First-principles data

Au1 K1 P1 Te3 [C2/m]
functional: r²SCAN+rVV10
energy above hull: 96 meV/atom
cohesive energy: 2.95 eV/atom
density: 5.50 g/cm³
formation energy with spin-orbit coupling: -0.306 eV/atom

Ag3 Li2 O6 Pu1 [C2/m]
functional: r²SCAN+U
energy above hull: 34 meV/atom
density: 7.30 g/cm³

H1 Li1 Nd2 O3 [Immm]
functional: DFT-r2SCAN
remark: 4f levels left out
energy above hull: 0.0 meV/atom
density: 7.02 g/cm³

SnGeS2 [P21/m]
functional: r²SCAN+rVV10
energy above hull: 30 meV/atom
cohesive energy: 3.80 eV/atom
density: 4.63 g/cm³
formation energy with spin-orbit coupling: -0.378 eV/atom

F6 Ga1 Mn1 Rb1 [P312]
functional: r²SCAN+U
energy above hull: 11 meV/atom
density: 3.53 g/cm³

H1 N2 P1 [P2/c]
functional: DFT-r2SCAN
energy above hull: 9 meV/atom
cohesive energy: 4.29 eV/atom
density: 2.67 g/cm³

Fr3Sr2F7 [I4/mmm]
functional: DFT-r2SCAN
energy above hull: 5 meV/atom
density: 5.74 g/cm³
formation energy with spin-orbit coupling: -3.495 eV/atom

Ca1 Cl8 Na2 Np1 [P2/m]
functional: r²SCAN+U
energy above hull: 36 meV/atom
density: 2.95 g/cm³

C9H6O3OsTe [P21/c]
functional: r²SCAN+rVV10
energy above hull: 263 meV/atom
cohesive energy: 5.38 eV/atom
density: 3.10 g/cm³
formation energy with spin-orbit coupling: -0.225 eV/atom

Al1 Ga1 Hg1 S4 [I-4]
functional: DFT-r2SCAN
energy above hull: 1 meV/atom
cohesive energy: 3.50 eV/atom
density: 4.43 g/cm³
formation energy with spin-orbit coupling: -0.836 eV/atom

Tl8Se3Br2 [C2/m]
functional: r²SCAN+rVV10
energy above hull: 76 meV/atom
cohesive energy: 2.82 eV/atom
density: 7.75 g/cm³
formation energy with spin-orbit coupling: -0.457 eV/atom

Bi1 Ca2 O6 V1 [Cmc21]
functional: DFT-r2SCAN
energy above hull: 0.0 meV/atom
cohesive energy: 5.52 eV/atom
density: 4.93 g/cm³
formation energy with spin-orbit coupling: -2.660 eV/atom